Computed values

Calculations on Ta3CSb (Cmcm) with r²SCAN yield an elastic constant (C11) of 265 GPa, an elastic constant (C12) of 118 GPa, an elastic constant (C13) of 140 GPa, an elastic constant (C22) of 193 GPa, an elastic constant (C23) of 186 GPa and an elastic constant (C33) of 399 GPa.
With r²SCAN, we obtain for Ca6GaN5 (P63/mcm) a field gradient Vzz (Ca) of 2.98 ×10²¹ V/m², a field gradient's asymmetry (Ca) of 0.57, a quadrupole coupling size (Ca) of 2.94 MHz, a highest NQR line (Ca) of 0.609 MHz, a field gradient Vzz (Ga) of 22.4 ×10²¹ V/m² and a field gradient's asymmetry (Ga) of 0.00.
Calculations on MoO(PO4) (Cc) (at 600 K) with r²SCAN+U yield a frequency below which heat is carried (50%) of 67 cm-1 and a frequency below which heat is carried (90%) of 313 cm-1.
Calculations on the a-HfO2/Sc3Al interface with r²SCAN (remark: a learned potential made the glass) yield a work function of the parted electrode of 3.14 eV and a unrelaxed work of separation of 4.01 J/m².
Calculations on the In2Se3-tet/SiH vdW heterojunction with HSE06 with r²SCAN's spin-orbit shift yield a calculated lower sheet's gap of 2.91 eV and a calculated upper sheet's gap of 1.50 eV.
Calculations on CaY5 (Cm) with r²SCAN yield a states at the Fermi level of 0.86 per eV per atom.
With HSE06, we obtain for Ga_i in Bi3Ga5O12 (Ia-3d) a transition level above valence band (+3/+1) of 3.00 eV and a transition level below conduction band (+3/+1) of 1.40 eV.
With r²SCAN, we obtain for C3La3W (Cmcm) (remark: metallic, and in good metals electrons carry most of the heat) a bulk over shear modulus of 2.14, a longitudinal sound speed of 4.52 km/s, a transverse sound speed of 2.42 km/s, a mean sound speed of 2.71 km/s, a Debye temperature of 296 K and a minimum lattice thermal conductivity of 0.70 W/(m K).
With rVV10, we obtain for Li2MoBr6 (R-3) (remark: without LO-TO splitting) a top optical phonon of 272 cm⁻¹.
Calculations on AuHgY4 (P4/mmm) with HSE06 yield a calculated band gap of 0.00 eV.
Calculations on chalcopyrite As2CdSi (I-42d) with r²SCAN yield a nearest neighbours (Si–As) of 2.37 Å and a nearest neighbours (Cd–As) of 2.65 Å.
With r²SCAN+rVV10, we obtain for a film of Ta3N5(001) on BaMoO4(101) a work of separation of 1.33 J/m², a shortest distance across of 2.13 Å and an interface dipole of 2.96 eV.
Calculations on the random-alloy phase of B0.967Ru0.033As (F-43m) with r²SCAN yield a volume of 13.9 Å³ per atom.
With r²SCAN+rVV10, we obtain for S3SnTi (Pnma) a band centre from the valence band top (filled shells, S 3p) of -3.11 eV.
Calculations on Nb5Rh6Pd (Immm) with r²SCAN yield a reflectance (450 nm) of 62 %, a reflectance (550 nm) of 63 %, a reflectance (633 nm) of 62 % and a reflectance (650 nm) of 63 %.
With r²SCAN+rVV10, we obtain for Cl4Cs2O2Re (I4/mmm) an electron density of states mass of 11 m_e, an effective density of conduction states at 300 K of 9.5e+20 per cm³, a distance to the next conduction band of its spin of 1.31 eV, a hole mass of 5.3 m_e, a hole density of states mass of 4.9 m_e and an effective density of valence states at 300 K of 2.7e+20 per cm³.
Calculations on Fe5ScTi4 (P4/mmm) with r²SCAN yield a bulk modulus of 188 GPa.
With r²SCAN + spin-orbit coupling, we obtain for cubic ClCsO4 a valence spin splitting of 0.00 meV and a conduction spin splitting of 0.00 meV.
With r²SCAN, we obtain for a-SiO2/largely crystalline HfO2 with a layer of (Mg,Li)Ox, Mg:Li = 75:25 (remark: a learned potential made the glass) a threshold shift of -0.521 V, an added thickness of 1.381 Å and an energy per cation from its crystalline oxide of -0.094 eV.
Calculations on ZnO (F-43m) with LDA (VWN) yield a calculated band gap of 0.65 eV. In experiments on it, the band gap is 3.27 eV (zinc blende).
Calculations on Tl2Ta2(HP5O16)(PO4)2 (P21/m) with r²SCAN yield an electron density of states mass of 5.8 m_e, an effective density of conduction states at 300 K of 3.5e+20 per cm³, a distance to the next conduction band of 0.00 eV, a hole mass of 5.8 m_e, a hole density of states mass of 5.4 m_e and an effective density of valence states at 300 K of 3.1e+20 per cm³.
With r²SCAN, we obtain for hedyphane (As3Ca2ClO12Pb3) an electrons per atom (filled shells, As 4p) of 1.2, a band centre from the valence band top (filled shells, As 4p) of -4.79 eV, an electrons per atom (filled shells, O 2p) of 5.0, a band centre from the valence band top (filled shells, O 2p) of -2.59 eV, an electrons per atom (filled shells, Cl 3p) of 5.5 and a band centre from the valence band top (filled shells, Cl 3p) of -1.64 eV.
With r²SCAN+rVV10 with HSE06 band edges, we obtain for S on Se's site in BaSe2 (C2/c) (remark: further charges may be stable) a unpaired electrons (charge +1) of 1 and a unpaired electrons (charge 0) of 0.00.
Calculations on Li on Be's site in Zn3BeSe4 (I-42m) (in the growth that favours it most) with r²SCAN with HSE06 band edges yield a formation energy with Fermi level at valence band top (charge 0) of 1.17 eV and a formation energy with Fermi level at valence band top (charge -1) of 1.36 eV.